Simulation summary

## BaYb<sub>2</sub>CoO<sub>5</sub> [Pnma]
r2SCAN+U results
Yb-site μ<sub>spin</sub> magnitude (incl. SOC): 0.82 μB
Co-site μ<sub>spin</sub> magnitude (incl. SOC): 2.46 μB
total spin mag. moment incl. SO coupling: 3.00 μB per formula unit

## Gd<sub>3</sub>Tl<sub>5</sub> [Cmcm]
r2SCAN results
Gd-site μ<sub>spin</sub> magnitude (incl. SOC): 7.20 μB

## Ba2UZrO6 [C2/m]
r2SCAN+U results
U-site μ<sub>spin</sub> magnitude (incl. SOC): 1.56 μB

## HfFe<sub>6</sub>Sn<sub>6</sub> [P6/mmm]
r2SCAN results
Fe-site μ<sub>spin</sub> magnitude (incl. SOC): 2.71 μB

## Ni2Rh3Ir2 [P-1]
r2SCAN results
Ni-site μ<sub>spin</sub> magnitude (incl. SOC): 0.56 μB
Rh-site μ<sub>spin</sub> magnitude (incl. SOC): 0.18 μB
total spin mag. moment incl. SO coupling: 1.78 μB per formula unit

## Ag3IrO4 [P4122]
r2SCAN results
Ir-site μ<sub>spin</sub> magnitude (incl. SOC): 0.57 μB

## NpHfSe<sub>4</sub> [Imma]
r2SCAN+rVV10 results
Np-site μ<sub>spin</sub> magnitude (incl. SOC): 2.89 μB

## CsAm<sub>2</sub>Cl<sub>8</sub> [C2/m]
r2SCAN+rVV10 results
Am-site μ<sub>spin</sub> magnitude (incl. SOC): 5.33 μB
total spin mag. moment incl. SO coupling: 10.67 μB per formula unit

## KPuI<sub>4</sub> [Cmc2<sub>1</sub>]
r2SCAN+U results
Pu-site μ<sub>spin</sub> magnitude (incl. SOC): 4.74 μB

## Ac<sub>2</sub>PaPuN<sub>6</sub> [P2<sub>1</sub>/c]
r2SCAN results
Pu-site μ<sub>spin</sub> magnitude (incl. SOC): 1.24 μB

## HfV2Ga4 [I4/mmm]
r2SCAN results
V-site μ<sub>spin</sub> magnitude (incl. SOC): 1.37 μB

## Sr<sub>3</sub>CePu<sub>2</sub>N<sub>6</sub> [C2/m]
r2SCAN results
Pu-site μ<sub>spin</sub> magnitude (incl. SOC): 3.54 μB
total spin mag. moment incl. SO coupling: 7.69 μB per formula unit

## CaNiPt<sub>3</sub>B [Cmmm]
r2SCAN results
Ni-site μ<sub>spin</sub> magnitude (incl. SOC): 0.74 μB

## Hf<sub>3</sub>Ti<sub>2</sub>Rh<sub>3</sub> [P6<sub>3</sub>/mcm]
r2SCAN results
Ti-site μ<sub>spin</sub> magnitude (incl. SOC): 0.36 μB

## Mg<sub>2</sub>RhIrO<sub>6</sub> [R3]
r2SCAN results
Rh-site μ<sub>spin</sub> magnitude (incl. SOC): 0.23 μB
Ir-site μ<sub>spin</sub> magnitude (incl. SOC): 0.56 μB
total spin mag. moment incl. SO coupling: 1.66 μB per formula unit

## Ba2GaAmSe5 [P-1]
r2SCAN+rVV10 results
Am-site μ<sub>spin</sub> magnitude (incl. SOC): 5.74 μB
total spin mag. moment incl. SO coupling: 5.85 μB per formula unit

## HfCo4Si2 [P42/mnm]
r2SCAN results
Co-site μ<sub>spin</sub> magnitude (incl. SOC): 1.45 μB
total spin mag. moment incl. SO coupling: 5.39 μB per formula unit

## SrNp(PO<sub>4</sub>)<sub>2</sub> [Cmce]
r2SCAN+U results
Np-site μ<sub>spin</sub> magnitude (incl. SOC): 2.47 μB
total spin mag. moment incl. SO coupling: 2.87 μB per formula unit

## PbInPuCl<sub>6</sub> [P-31c]
r2SCAN+U results
Pu-site μ<sub>spin</sub> magnitude (incl. SOC): 4.56 μB
total spin mag. moment incl. SO coupling: 4.86 μB per formula unit

## RbReCl<sub>6</sub> [R-3]
r2SCAN+rVV10 results
Re-site μ<sub>spin</sub> magnitude (incl. SOC): 1.20 μB
total spin mag. moment incl. SO coupling: 1.94 μB per formula unit

## Ag<sub>2</sub>PbAlF<sub>8</sub> [P-1]
r2SCAN results
Ag-site μ<sub>spin</sub> magnitude (incl. SOC): 0.31 μB
total spin mag. moment incl. SO coupling: 0.98 μB per formula unit

## MnAuTe<sub>2</sub> [P2<sub>1</sub>/m]
r2SCAN+rVV10 results
Mn-site μ<sub>spin</sub> magnitude (incl. SOC): 4.03 μB

## Bi<sub>5</sub>CoFe<sub>4</sub>O<sub>15</sub> [P1]
r2SCAN+U results
Co-site μ<sub>spin</sub> magnitude (incl. SOC): 2.89 μB
Fe-site μ<sub>spin</sub> magnitude (incl. SOC): 3.88 μB
total spin mag. moment incl. SO coupling: 1.00 μB per formula unit

## LiAuCm<sub>4</sub>O<sub>8</sub> [Cmmm]
r2SCAN results
abs(m<sub>s</sub>) on Cm (SOC): 6.19 μB